PBEsol+DMFT at 600 K with a fixed double counting, paramagnetic run on CsFe2P4 (I4/mmm), double counting: fixed, bands: pbesol, kelvin: 600 finished: paramagnet's gap by DMFT = 0.0 eV, mass enhancement by DMFT = 1.32, electronic heat capacity coefficient γ by DMFT, per formula unit = 7.8 mJ/(mol K²), paramagnet's largest lasting local moment along one axis by DMFT = 0.29 μB, largest instantaneous local moment along one axis by DMFT = 1.72 μB
r2SCAN meta-GGA run on HfO2 (Pca21), Mg on Hf's site next to Mg on Hf's site (remark: the host may rearrange around Mg_Hf–Mg_Hf(0)) finished: metastable transition level above valence band (0/-1) = 0.49 eV
DFT (PBEsol) run on Co2In2Cu (R3m) finished: density = 9.116 g/cm³, mean distance to the nearest neighbour = 2.571 Å, lattice constant a = 2.924 Å, lattice constant c = 30.34 Å, mean distance from the In site to its 12 nearest neighbours = 2.802 Å
r²SCAN+rVV10 run on LiTlSrBr4 (P21/m) finished: energy above hull = 48 meV/atom, cohesive energy = 3.46 eV/atom, density = 4.79 g/cm³, formation energy with spin-orbit coupling = -1.741 eV/atom